Simulation summary

crystal & space group & case & theory & remark & result \\
\hline
Cu$_{2}$EuCa$_{2}$O$_{4}$Cl$_{2}$ & #139 & - & r2SCAN+U & - & occupation n_5d per Eu atom 1.1; barycentre of the filled part of the Eu 5d band referenced to the Fermi energy -4.40 eV; occupation n_4f per Eu atom 6.6; barycentre of the filled part of the Eu 4f band referenced to the Fermi energy -0.98 eV; occupation n_3d per Cu atom 9.4; barycentre of the filled part of the Cu 3d band referenced to the Fermi energy -3.91 eV \\
Ca$_{4}$Bi$_{2}$O (001)/LuVO$_{4}$ (110) & - & - & r2SCAN+rVV10 with HSE06 band edges & - & valence band step from LuVO$_{4}$ to Ca$_{4}$Bi$_{2}$O 4.59 eV; conduction band step from LuVO$_{4}$ to Ca$_{4}$Bi$_{2}$O 1.10 eV \\
ordered Hg$_{0.5}$Cd$_{0.5}$Se$_{0.5}$S$_{0.5}$ & #9 & - & hybrid DFT (HSE06) & - & theoretical min. direct gap 0.89 eV; theoretical E$_{g}$^SOC 0.83 eV \\
C$_{14}$H$_{15}$NO$_{6}$ & #2 & - & r2SCAN+rVV10 & - & occupation n_2p per C atom 2.7; occupied C 2p band center relative to the valence band maximum -4.46 eV; occupation n_1s per H atom 0.7; occupied H 1s band center relative to the valence band maximum -4.71 eV; occupation n_2p per O atom 4.4; occupied O 2p band center relative to the valence band maximum -3.38 eV \\
BeAgCsCl$_{4}$ & #11 & - & r2SCAN+rVV10 & - & electron band mass 0.55 m_e \\
Sc2ZrAu2 & P4/mbm & - & DFT (r2SCAN) & - & σ$_{abs}$/V for a small spherical nanoparticle in water at λ = 400–700 nm 23 μm²/μm³; σ$_{abs}$/V for a small spherical nanoparticle in water at λ = 700–1350 nm 4.2 μm²/μm³ \\
Rb$_{2}$Se$_{2}$ & #189 & - & r2SCAN + spin-orbit coupling & The undoped crystal's own electrons and holes change the coefficient by 10 μV/K or more up to 10¹⁹ per cm³ at 900 K, and the second set's often at heavier doping and lower temperature too. Those values hang on the gap, and on giving electrons and holes the same relaxation time. r2SCAN usually makes a gap too narrow. HSE06 gives these bands a gap of 1.74 eV & Seebeck coefficient α at 600 K without doping -784 μV K⁻¹; Seebeck coefficient α at 900 K without doping -593 μV K⁻¹ \\
AlY & #221 & - & DFT (PBEsol) & - & compression modulus 68 GPa \\
NiO$_{2}$ & #186 & (0001)-plane biaxial strain: -0.75% & rVV10 & doubtful: it relaxed to a cell whose proportions differ from the given one's by over 8% & frequency of the lowest Γ-point optical mode (negative values denote imaginary frequencies) 35.73 cm-1 \\
CuC$_{10}$N$_{2}$H$_{8}$Cl$_{4}$ & #2 & - & r2SCAN+rVV10 shifted to the HSE06 gap & - & index of refraction at 589 nm along a principal axis tilted 16° from a 1.62; refractive index at 589 nm for light polarized at 42° to b 1.83; n at 589 nm along the indicatrix axis 28° from the crystallographic c axis 1.94 \\
U(PO4)(OH) & Cmce & - & r2SCAN+U & - & electron band mass 20.00 m_e \\
Bi$_{2}$BaAs & #12 & - & MACE-MPA-0 (machine-learned potential) & - & polycrystalline transverse sound velocity 1.138 km s⁻¹; Debye temperature (elastic) 115.9 K \\